Simulation summary

Calculations on monoclinic CaBe8N6 (C2/m) with DFT (r2SCAN) yield a volume of the unit cell of 223.2 Å³, a number of atoms in the cell of 30 and a volume per atom of 7.440 Å³.